With PBEsol+SOC, we obtain for trigonal NaFeO₆Br (P312) (remark: another spin order may be lower) a net magnetic moment of 2.00 μB/formula unit.
Calculations on trigonal Cs₂TeO₃ (P31m) with r²SCANh yield a net magnetic moment of 0.00 μB/formula unit.
Calculations on orthorhombic K₂AgP (Cmcm) with GGA-PBE yield a net magnetic moment of 0.00 μB/formula unit.
Calculations on triclinic TlNiF₆ (P-1) with r²SCAN+U (remark: the magnetic order is undecided) yield a net magnetic moment of 1.00 μB/formula unit.
Calculations on monoclinic Sb₂SiS₄F₄ (C2) with r²SCAN+rVV10 yield a net magnetic moment of 0.00 μB/formula unit.
Calculations on trigonal Tm₂O₂Se (P-3m1) with EV93 (remark: other calculations of this phase find no net moment) yield a net magnetic moment of 3.85 μB/formula unit.
Calculations on orthorhombic FeCoPt (Imm2) with GGA-PBE yield a net magnetic moment of 4.93 μB/formula unit.
With r²SCAN+rVV10, we obtain for monoclinic Mo₂Te₃Se (Pm) a net magnetic moment of 0.00 μB/formula unit.
Calculations on Mg2PCl (R-3m) with r²SCAN yield a net magnetic moment of 0.00 μB/formula unit.
Calculations on cubic Mn₃Ru₄AgO₁₂ (Im-3) with r²SCAN (remark: another spin order may be lower) yield a net magnetic moment of 18.0 μB/formula unit.
Calculations on orthorhombic Tl₇Mn₂F₁₁ (Amm2) with r²SCAN+U yield a net magnetic moment of 0.00 μB/formula unit.
With r²SCAN, we obtain for monoclinic Rb₃GdBr₆ (C2/c) (remark: the magnetic order is undecided) a net magnetic moment of 7.0 μB/formula unit.